LDA predicts that rhombohedral Sb [R-3m] has a volume of the conventional unit cell (hexagonal axes) of 180.9 Å³ and a number of atoms in the cell of 6. LDA predicts that orthorhombic Pb3SeTe2 [No. 71] has a volume of the conventional unit cell of 372.1 Å³ and a number of formula units Z of 2. LDA gives monoclinic CsK2Co3Se6 [No. 12] a volume of the unit cell (Z = 2) of 500.5 Å³ and a volume per atom of 20.85 Å³. PET-MAD-S 1.6 (machine-learned potential) gives rhombohedral B7N3As2Sb2 [No. 160] a unit cell volume (hexagonal axes) of 490.5 Å³ and a number of atoms in the cell of 42. MS0 gives Rb3RhH6 [Fm-3m] a conventional cell volume of 665.9 Å³, a number of formula units Z of 4 and a volume per atom of 16.65 Å³. PET-OMAD-S (machine-learned potential) gives GeSi3C3Sn [Pm] a unit cell volume (8 atoms) of 110.7 Å³ and a volume per atom of 13.84 Å³. r2SCAN gives orthorhombic HfCuAl [No. 74] a cell volume V (12 atoms) of 189.5 Å³. LDA gives tetragonal Ag2ZnSnTe4 [No. 82] a unit cell volume (16 atoms) of 489.6 Å³. TM predicts that monoclinic NiAg5In4 [No. 12] has a unit-cell volume of 399.8 Å³ and a number of atoms in the cell of 20. PW91 gives NbWAl [P-6m2] a unit cell volume of 50.96 Å³, a number of formula units Z of 1 and a volume per atom of 16.99 Å³. HSE06 gives orthorhombic Ta2PdSi2 [No. 71] a cell volume of 149.6 Å³, a number of atoms in the cell of 10 and a volume per atom of 14.96 Å³. r²SCAN+U gives monoclinic Li4Ni3Ti5O16 [No. 10] a cell volume V of 287.8 Å³ and a number of atoms in the cell of 28.